First-principles data

r²SCAN+U gives ZnCo2O4 (P2/m) a volume of the unit cell of 66.36 Å³ and a number of formula units Z of 1.

PBEsol predicts that Ta3Fe (Pm-3n) has a unit cell volume (8 atoms) of 126.7 Å³ and a volume per atom of 15.84 Å³.

PBEsol gives Be5Pt (F-43m) a unit cell volume of 209.8 Å³, a number of formula units Z of 4 and a volume per atom of 8.741 Å³.

r²SCAN gives B3Al5As3Sb5 (R3m) a conventional cell volume (hexagonal axes) of 1101 Å³ and a number of formula units Z of 3.

r²SCAN+rVV10 predicts that BiSc6Te5 (C2/m) has a unit cell volume of 610.1 Å³, a number of formula units Z of 2 and a volume per atom of 25.42 Å³.

r²SCAN+rVV10 predicts that CsZnPO4 (Pna21) has a cell volume V of 460.0 Å³ and a number of atoms in the cell of 28.

PBE+D3 predicts that BaSrH3NO6 (P-6) has a unit cell volume of 147.7 Å³, a number of formula units Z of 1 and a volume per atom of 12.31 Å³.

HSE06 gives Mg2LaTaO6 (R3) a volume of the unit cell (hexagonal axes, Z = 3) of 360.3 Å³.

PBEsol gives LaLuTaAsO8 (Cm) a unit-cell volume of 297.2 Å³ and a number of atoms in the cell of 24.

r²SCAN+D3(BJ) gives HfPtTe4 (C2/m) a conventional cell volume of 352.3 Å³ and a number of formula units Z of 2.

r²SCAN+rVV10 predicts that K2PdSnS4 (I4/mcm) has a conventional cell volume (Z = 4) of 767.4 Å³.

PBE predicts that Sr2SiS4 (P2_1) has a unit cell volume (Z = 2) of 353.6 Å³.